Within TM, Heusler FeCo2Ge (Fm-3m) is found to have a net magnetic moment of 5.86 μB/formula unit. Within r2SCAN, MnNi₁₅Zn₄ (P4/mmm) is found to have a total spin moment of 10.61 μB/formula unit. Within PBEsol, GaMn₂V (Fm-3m) is found to have a total magnetic moment of 1.94 μB/formula unit. Co3Ni3C (P-3m1) was studied in r2SCAN (remark: the magnetic order is undecided), where its magnetic moment equals 7.69 μB/formula unit. Au₃Ge₄La₂Ti (P-4m2) was studied in r2SCAN, where its net magnetic moment per formula unit equals 1.13 μB. Be₂CoNi (Fm-3m) was studied in r²SCAN+rVV10, where its total magnetic moment per formula unit equals 0.00 μB. Within PBEsol, ScVSn2 (Pmn21) (remark: another spin order may be lower) is found to have a total magnetic moment of 1.37 μB per formula unit. Within r2SCAN, H₆IrPbRb (P6₃mc) is found to have a magnetic moment per formula unit of 0.00 μB.